- tetragonal Ba2NbS4 (I4/mmm): r2SCAN+rVV10 distance to the convex hull 15 meV atom⁻¹, atomisation energy per atom 5.31 eV atom⁻¹, density of states at the Fermi level 0.29 per eV per atom, γ_band 4.76 mJ/(mol K²), calculated density 4.53 g/cm^3
- rhombohedral SrYbAsI (R3m): r2SCAN+rVV10 distance to the convex hull 35 meV atom⁻¹, atomisation energy per atom 3.81 eV atom⁻¹, density of states at the Fermi level 0.44 per eV per atom, γ_band 4.20 mJ/(mol K²), calculated density 6.06 g/cm^3, formation energy E_f calculated with spin–orbit coupling (SOC) -1.612 eV atom⁻¹
- monoclinic GeO2 (P2_1/c): a learned potential, quasi-harmonic to first order, at constant pressure, without any electrons' part, on a structure that the potential relaxed and DFT didn't molar heat capacity Cp at room temperature using a machine-learning force field 49.8 J/(mol K) [experimental value: GeO2 (hexagonal, P3121): heat capacity 52.1 J/(mol K)]
- orthorhombic Ti6AsN4 (Cmcm): r2SCAN distance to the convex hull 49 meV atom⁻¹, atomisation energy per atom 6.20 eV atom⁻¹, density of states at the Fermi level 0.49 per eV per atom, γ_band 12.8 mJ/(mol K²), calculated density 5.61 g/cm^3
- hexagonal HoRh3B2 (P6/mmm): r2SCAN distance to the convex hull 0.0 meV atom⁻¹, density of states at the Fermi level 0.35 per eV per atom, γ_band 4.98 mJ/(mol K²), calculated density 10.56 g/cm^3
- rhombohedral Cs3Ho2Br9 (R-3c): r2SCAN+rVV10 Cv(50 K) 221 J/(mol K), Cv(100 K) 298 J/(mol K), Cv(200 K) 335 J/(mol K), Cv(298 K) 343 J/(mol K), Cv(600 K) 347 J/(mol K), Cv(1000 K) 349 J/(mol K)
- tetragonal Cr3RhIr4 (I4/mmm): r2SCAN distance to the convex hull 0.0 meV atom⁻¹, atomisation energy per atom 5.78 eV atom⁻¹, density of states at the Fermi level 0.73 per eV per atom, γ_band 13.76 mJ/(mol K²), calculated density 15.61 g/cm^3, formation energy E_f calculated with spin–orbit coupling (SOC) -0.237 eV atom⁻¹
- tetragonal Hf2Ir2Co2GaAl (P-4m2), -2.4% equibiaxial strain in (001): PBEsol+DMFT Sommerfeld coefficient γ 26.056 mJ/(mol K²)
- amorphous Ge32Se44S24: r2SCAN+rVV10 (remark: a learned potential made the glass) vibrational entropy S_vib at room temperature 4.35 k_B per atom, vibrational zero-point energy 33.9 meV atom⁻¹
- monoclinic Ba3PdAu (C2/m): r2SCAN distance to the convex hull 28 meV atom⁻¹, atomisation energy per atom 3.29 eV atom⁻¹, density of states at the Fermi level 0.64 per eV per atom, γ_band 7.55 mJ/(mol K²), calculated density 6.56 g/cm^3, formation energy E_f calculated with spin–orbit coupling (SOC) -0.557 eV atom⁻¹
- SrAu3Ni2 (P6/mmm): PBEsol+DMFT Sommerfeld coefficient γ 24.018 mJ/(mol K²)
- orthorhombic SrPdGa4 (Pmma): r2SCAN distance to the convex hull 114 meV atom⁻¹, atomisation energy per atom 3.34 eV atom⁻¹, density of states at the Fermi level 0.28 per eV per atom, γ_band 3.96 mJ/(mol K²), calculated density 6.50 g/cm^3
- rhombohedral VCo2Ni (R-3m): r2SCAN Cv(50 K) 10.8 J/(mol K), Cv(100 K) 46.4 J/(mol K), Cv(200 K) 80.4 J/(mol K), Cv(298 K) 90.4 J/(mol K), Cv(600 K) 97.2 J/(mol K), Cv(1000 K) 98.8 J/(mol K)
- Ca2RuGa6 (P-3m1): r2SCAN distance to the convex hull 105 meV atom⁻¹, atomisation energy per atom 3.50 eV atom⁻¹, density of states at the Fermi level 0.30 per eV per atom, γ_band 6.39 mJ/(mol K²), calculated density 5.94 g/cm^3
- Au2SnF8 (P-1): r2SCAN+rVV10 phonon entropy at 50 K 40 J/(mol K), phonon entropy at 100 K 104 J/(mol K), phonon entropy at 200 K 218 J/(mol K), phonon entropy at 298 K 304 J/(mol K), phonon entropy at 600 K 477 J/(mol K), phonon entropy at 1000 K 613 J/(mol K)
- cubic Laves phase HfCr2: r2SCAN distance to the convex hull 85 meV atom⁻¹, atomisation energy per atom 4.36 eV atom⁻¹, density of states at the Fermi level 0.43 per eV per atom, γ_band 3.06 mJ/(mol K²), calculated density 9.96 g/cm^3, formation energy E_f calculated with spin–orbit coupling (SOC) 0.081 eV atom⁻¹ [experimental value: HfCr2 (C14, P63/mmc): density 10.2 g/cm³]
- tetragonal Al2AsP (I-42d), temperature: 300: PET-OMAD, anharmonic (SCPH), at 300 K, on a structure that the potential relaxed and DFT didn't SCPH atomic volume at room temperature using a machine learning interatomic potential 21.74 Å³ per atom, vibrational entropy at room temperature from SCPH with a machine-learning potential 99.6 J/(mol K)
- MgY2Rh2 (Immm), at 6 GPa: PBEsol+DMFT Sommerfeld coefficient γ 6.810 mJ/(mol K²)
- tetragonal Ti2RhAu (P4/mmm): r2SCAN distance to the convex hull 48 meV atom⁻¹, atomisation energy per atom 5.16 eV atom⁻¹, density of states at the Fermi level 0.75 per eV per atom, γ_band 7.12 mJ/(mol K²), calculated density 10.37 g/cm^3, formation energy E_f calculated with spin–orbit coupling (SOC) -0.615 eV atom⁻¹
- rhombohedral Ni2Se3 (R-3): PBEsol+DMFT Sommerfeld coefficient γ 9.195 mJ/(mol K²)
- orthorhombic Tl2Pu2Cl7 (Cmmm): r2SCAN+rVV10 distance to the convex hull 51 meV atom⁻¹, atomisation energy per atom 3.95 eV atom⁻¹, density of states at the Fermi level 0.68 per eV per atom, γ_band 17.7 mJ/(mol K²), calculated density 5.85 g/cm^3, formation energy E_f calculated with spin–orbit coupling (SOC) -1.940 eV atom⁻¹
- tetragonal AgIn5Te8 (P-42m): r2SCAN+rVV10 phonon entropy at 50 K 143 J/(mol K), phonon entropy at 100 K 307 J/(mol K), phonon entropy at 200 K 522 J/(mol K), phonon entropy at 298 K 655 J/(mol K), phonon entropy at 600 K 896 J/(mol K), phonon entropy at 1000 K 1074 J/(mol K)
- orthorhombic La2PtCu (Pmc2_1): r2SCAN distance to the convex hull 13 meV atom⁻¹, atomisation energy per atom 5.08 eV atom⁻¹, density of states at the Fermi level 0.87 per eV per atom, γ_band 8.24 mJ/(mol K²), calculated density 8.86 g/cm^3, formation energy E_f calculated with spin–orbit coupling (SOC) -0.713 eV atom⁻¹
- tetragonal PtNi3Ge2 (P4mm): PBEsol+DMFT Sommerfeld coefficient γ 3.522 mJ/(mol K²)